Calculated properties

formula  symmetry  functional  result
Ac2LiCsS4  Cmcm  r2SCAN+rVV10  ⟨q_Bader⟩(Cs) 0.80 e; ⟨q_Bader⟩(Li) 0.88 e; ⟨q_Bader⟩(Ac) 2.06 e; ⟨q_Bader⟩(S) -1.45 e
ZrGeTeSe3  Cmc21  r2SCAN+rVV10 shifted to the HSE06 gap  theoretical optical absorption onset relative to E_g 0.26 eV; direct-transition absorption onset at α = 10 × 10⁴ cm⁻¹ 1.56 eV; α at 589 nm (direct transitions only) 14 per μm; ideal solar cell efficiency for a 0.5 μm thick absorber with direct absorption only 24.0 %
Hf2Al2O7  C2/m  DD-RSH-CAM  theoretical band gap 7.04 eV
Ta2Sn2Cu5Te10  P-4  r2SCAN+rVV10  mass density 6.80 g/cm³; E_coh per atom 3.90 eV per atom; electronic density of states at the Fermi level N(E_F) 0.082 per eV per atom